Calculated properties

With r2SCAN+U, we obtain for K2SrFeO4 (I-4) an ab-plane hole mass of 7.7 m_0.

With r2SCAN+rVV10, we obtain for orthorhombic TlInSiS4 (Pnma) an effective hole mass parallel to a of 1.3 m_0, a m_h* (∥ c) of 7.0 m_0 and a hole effective mass along the b axis of 8.2 m_0.

Calculations on La2YCuTe5 (Cmc21) with r2SCAN+rVV10 yield an effective hole mass parallel to a of 0.24 m_0, a m_h* (∥ c) of 0.77 m_0 and a hole effective mass along the b axis of 1.1 m_0.

With r2SCAN+rVV10, we obtain for Hg2TeO3 (Pma2) a m_h* (∥ c) of 0.48 m_0, an effective hole mass parallel to a of 0.85 m_0 and a hole effective mass along the b axis of 3.9 m_0.